Calculations on monoclinic MgAl$_{2}$GeO$_{6}$ (space group No. 14) with r2SCAN yield a magnetic moment per formula unit of 0.00 μB.